First-principles data

Task: estimate the r2SCAN+U result for NiSn(PO4)2 [P21/m].
Answer: net magnetization 0.00 Bohr magnetons per atom

Q: What does r2SCAN give for half-Heusler URhSb?
A: The net magnetization is 0.00 Bohr magnetons per atom.

Task: estimate the r2SCAN result for orthorhombic NiPt14Sb [Cmmm, orthorhombic].
Answer: net magnetization 0.00 Bohr magnetons per atom

Q: What does sX-LDA give for MnFe2MgN [P4/mmm] (+2% biaxial strain in the (001) plane)?
A: The net magnetization is 2.10 Bohr magnetons per atom.